{"compound": "Ba6Ge2O", "space_group": "P21/c", "method": "r2SCAN meta-GGA", "elastic constant (C46) [GPa]": 0.6}
{"compound": "HoPo", "space_group": "Fm-3m", "method": "r2SCAN+rVV10", "elastic constant (C11) [GPa]": 161, "elastic constant (C12) [GPa]": 14.4, "elastic constant (C44) [GPa]": 0.4}
{"compound": "F4Na2Pd", "space_group": "P21/c, No. 14", "method": "r2SCAN meta-GGA", "elastic constant (C11) [GPa]": 57.7, "elastic constant (C12) [GPa]": 39.2, "elastic constant (C13) [GPa]": 29.8, "elastic constant (C22) [GPa]": 108, "elastic constant (C23) [GPa]": 32.0, "elastic constant (C33) [GPa]": 59.1}
{"compound": "BaO6SbSrY", "space_group": "F-43m, No. 216", "method": "r2SCAN meta-GGA", "elastic constant (C11) [GPa]": 286, "elastic constant (C12) [GPa]": 69.3, "elastic constant (C44) [GPa]": 51.1}
{"compound": "O2PbRb2", "space_group": "P-1, No. 2", "method": "r2SCAN+rVV10", "elastic constant (C24) [GPa]": -1.8, "elastic constant (C25) [GPa]": 0.6, "elastic constant (C26) [GPa]": 0.2, "elastic constant (C34) [GPa]": 5.3, "elastic constant (C35) [GPa]": 0.7, "elastic constant (C36) [GPa]": -0.9}
{"compound": "AgCrS4Ti", "space_group": "Cm, No. 8", "method": "r2SCAN meta-GGA", "elastic constant (C44) [GPa]": 40.7, "elastic constant (C55) [GPa]": 28.6, "elastic constant (C66) [GPa]": 8.5, "elastic constant (C15) [GPa]": 2.4, "elastic constant (C25) [GPa]": 1.2, "elastic constant (C35) [GPa]": -18.5}
{"compound": "Ni5O12Te2", "space_group": "C2, No. 5", "method": "r2SCAN+U", "elastic constant (C11) [GPa]": 309, "elastic constant (C12) [GPa]": 84.7, "elastic constant (C13) [GPa]": 73.7, "elastic constant (C22) [GPa]": 241, "elastic constant (C23) [GPa]": 40.2, "elastic constant (C33) [GPa]": 174}
{"compound": "AuF6Pt", "space_group": "P-1, No. 2", "method": "r2SCAN meta-GGA", "elastic constant (C11) [GPa]": 58.2, "elastic constant (C12) [GPa]": 23.3, "elastic constant (C13) [GPa]": 34.1, "elastic constant (C22) [GPa]": 45.0, "elastic constant (C23) [GPa]": 30.4, "elastic constant (C33) [GPa]": 58.4}